First-principles data

| Compound | Symmetry | System | Theory | Remark | Result |
|---|---|---|---|---|---|
| Pb2FeIrO8 | Cmmm | - | r2SCAN meta-GGA | - | D(EF) 0.061 per eV per atom |
| CuHgMn2O6 | C2/m | - | r2SCANh | - | theoretical smallest direct band-gap energy Eg,dir 2.33 eV; theoretical Eg (with SOC) 1.98 eV; D_calc 5.47 g/cm3; E_hull (compound itself excluded from the hull) 32 meV per atom |
| Mg8Pd2In3 | Cmmm | - | r2SCAN meta-GGA | - | width of the hyperbolic frequency range 0.00 eV; average interband ε₂ between 800 and 2500 nm 52 |
| NdScSb | I4/mmm | - | r2SCAN meta-GGA | 4f moments left out | magnetization M 0.0 μB/atom |
| CuGe2Sb3 | Imm2 | - | r2SCAN meta-GGA | metallic, and in good metals electrons carry most of the heat; the lattice part leaves out scattering by electrons, so may be too high | frequency of the lowest Γ-point optical mode (negative values denote imaginary frequencies) 54.13 cm^-1; lattice thermal conductivity (κxx + κyy + κzz)/3 at 300 K 17.05 W m-1 K-1; average lattice thermal conductivity of the isotopically pure crystal at 300 K 17.48 W m-1 K-1 |
| Rb2VI3F | Immm | on the lattice of K2VI3F | r2SCAN meta-GGA | - | frequency of the lowest Γ-point optical mode (negative values denote imaginary frequencies) 30.68 cm^-1 |
| Ti5WIn2 | I4/mmm | - | r2SCAN meta-GGA | - | 5p-projected electron count per In site in the occupied bands 2.6; occupied In 5p band centre relative to EF -2.67 eV |
| Cs3Ag2Br6 | I4/mmm | - | r2SCAN+rVV10 | - | D(EF) 0.14 per eV per atom |